DFT results

At the DFT (LDA) level, YSn3 in Pm-3m, cubic (on the lattice of USn3) shows a density of states within about 0.2 eV of the Fermi level of 0.533 states/eV per atom and a mean Fermi velocity of 7.430 10⁵ m/s. According to DFT-HSE06, Ni8Sn in I4/mmm, tetragonal (+1.5% biaxial strain in the (001) plane) (remark: doubtful: it relaxed to a cell whose proportions differ from the given one's by over 8%) has a density of states within about 0.2 eV of the Fermi level of 0.360 states/eV per atom, a spin polarisation near the Fermi level of -32.81 %, a largest spin moment on one atom of 0.812 μB, an energy relative to the unstrained cell of 4.925 meV/atom and a mean in-plane stress, positive in tension of 3.963 GPa. At the DFT (LDA) level, Mg2AgAl in P63/mmc, hexagonal (on the lattice of Mg2CuAl) shows a density of states within about 0.2 eV of the Fermi level of 0.268 states/eV per atom. According to DFT-r2SCAN, Au2Al2C3 in R3m, rhombohedral has a density of states within about 0.2 eV of the Fermi level of 0.393 states/eV per atom. At the DFT-PBEsol level, CdAsP in C2, monoclinic (at 2 GPa) shows a density of states within about 0.2 eV of the Fermi level of 0.318 states/eV per atom. According to DFT-PBEsol, the Hf3Au2CuAl3(10-10) surface in P-62m, hexagonal (17.5 Å film) has a density of states within about 0.2 eV of the Fermi level of 0.548 states/eV per atom. At the vdW-DF-cx level, TaTiC in Pmmn, orthorhombic (on the lattice of ZrTiC) shows a density of states within about 0.2 eV of the Fermi level of 0.626 states/eV per atom. According to r²SCAN-L, TiNi2Si in P63/mmc, hexagonal has a density of states within about 0.2 eV of the Fermi level of 0.707 states/eV per atom. At the DFT-PBEsol level, Au4Ag4Sn in I4/mmm shows a density of states within about 0.2 eV of the Fermi level of 0.271 states/eV per atom. At the DFT-r2SCAN level, RhCo2Ni in Pmm2, orthorhombic (+1.5% biaxial strain in the (001) plane, other dimensions held) shows a density of states within about 0.2 eV of the Fermi level of 0.666 states/eV per atom, a mean Fermi velocity of 3.728 10⁵ m/s, a spin polarisation near the Fermi level of -51.51 % and a largest spin moment on one atom of 2.030 μB. According to DFT (LDA), RuIr3 in Pmmm, orthorhombic has a density of states within about 0.2 eV of the Fermi level of 0.887 states/eV per atom and a mean Fermi velocity of 5.889 10⁵ m/s. At the PBEsol+SOC level, TaAu3 in Pmmm, orthorhombic shows a density of states within about 0.2 eV of the Fermi level of 0.566 states/eV per atom, a mean Fermi velocity of 5.082 10⁵ m/s and an energy relative to the P4/mmm structure of 54.19 meV/atom.